Within DFT (r2SCAN), Ba2Cu4SnSb3 in P-4m2 is found to have a volume of the conventional unit cell of 235.4 Å³ and a number of atoms in the cell of 10.

monoclinic SrOs3RhB4 (strontium osmium rhodium boride) in Pc, monoclinic was studied in DFT (r2SCAN), where its volume of the conventional unit cell (Z = 2) equals 231.5 Å³.

Within EAM (force field), orthorhombic Mg-Ag compound Mg3Ag5 in C222, orthorhombic (remark: doubtful: it relaxed to a cell whose proportions differ from the given one's by over 8%) is found to have a volume of the conventional unit cell of 300.6 Å³ and a number of atoms in the cell of 16.

Within DFT (r2SCAN), Fe2WAl in P4/mmm is found to have a volume of the conventional unit cell of 53.16 Å³ and a number of formula units Z of 1.

Within DFT-PBEsol, cubic rubidium silicofluoride in Fm-3m, cubic is found to have a volume of the conventional unit cell (Z = 4) of 592.6 Å³ and a volume per atom of 16.46 Å³.

Within SevenNet-0 (machine-learned potential), monoclinic VP2O7 in P2_1, monoclinic is found to have a volume of the conventional unit cell (20 atoms) of 265.4 Å³.

Within DFT-PBEsol, trigonal In3NAsSb in P3m1, trigonal is found to have a volume of the conventional unit cell of 152.4 Å³, a number of atoms in the cell of 6 and a volume per atom of 25.40 Å³.

Within DFT (LDA), trigonal MgBeO2 (magnesium beryllium oxide) in P3m1, trigonal is found to have a volume of the conventional unit cell of 36.64 Å³ and a number of formula units Z of 1.